Computed values

Ni3TaSi5 (Imm2, No. 44) | LAK (remark: doubtful: it includes the strain energy of another functional's geometry) | formation energy per atom: -0.16 eV atom⁻¹
HfGa12 (Im-3) | r2SCAN | unscreened plasma frequency: 5.71 eV | root-mean-square Fermi velocity: 6.87 ×10⁵ m/s | resistivity–mean free path product (ρλ): 11.4 ×10⁻¹⁶ Ω m²
Y5Si3N9 (Cmce) | r2SCAN | effective mass of holes in the a direction: 0.69 m₀ | effective mass of holes in the b direction: 1.4 m₀ | hole effective mass along c: 6.3 m₀
ZnAgBaAs2 (I-4m2, No. 119) | LDA | calculated VBM–CBM gap: 0.00 eV
ferropseudobrookite (Ti2FeO5), for T = 600 K | r²SCAN+U | lattice heat conductivity: 4.1 W m⁻¹ K⁻¹ | isotopically pure lattice thermal conductivity: 4.1 W m⁻¹ K⁻¹ | lattice contribution to the thermal conductivity with 100 nm grains: 3.2 W m⁻¹ K⁻¹ | thermal diffusivity due to phonons: 1.2 mm²/s | isochoric volumetric heat capacity: 3.29 MJ/(m³ K) | heat-capacity-weighted anharmonic linewidth-to-frequency ratio in percent: 7.2
ordered GdOBr0.5Cl0.5 (P4mm, No. 99) | r²SCAN+rVV10 shifted to the HSE06 gap | ordinary index no at 589 nm (E ⊥ c): 2.04 | index of refraction for c-polarized light (589 nm): 1.99
Ni5SiSb (P4/mmm, No. 123) | r2SCAN | dNN(Ni–Si): 2.27 Å | nearest-neighbour Ni–Ni distance: 2.60 Å | dNN(Ni–Sb): 2.60 Å
Fe2K3Se4 (Pnma, No. 62), for T = 300 K | r²SCAN+rVV10 | lattice thermal conductivity along the a axis within a single 100 nm grain: 0.52 W m⁻¹ K⁻¹ | phonon thermal conductivity in the b direction inside one 100 nm grain: 0.78 W m⁻¹ K⁻¹ | intragranular κ_lat along the c axis (grain size 100 nm): 0.52 W m⁻¹ K⁻¹
GaMg3La4 (P4/mmm, No. 123) | r2SCAN | width of the photon-energy range with hyperbolic dispersion: 0.00 eV | mean imaginary dielectric constant ε₂ due to interband transitions at wavelengths of 800 to 2500 nm: 38
AlPtMnTi (F-43m, No. 216), (110) surface, 8.5 Å thick | HISS | surface ionization potential (IP): 4.95 eV
ordered Ga1.75Al0.25O3 (P-1, No. 2) | r2SCAN | pressure derivative of the band gap: 43.8 meV/GPa | calculated band gap volume deformation potential: -8.06 eV | bulk modulus (K): 184 GPa
Ga6Ba4O12S (I-43m, No. 217), for T = 300 K | r2SCAN | ω at 50% κph accumulation: 35 1/cm | ω at 90% κph accumulation: 233 1/cm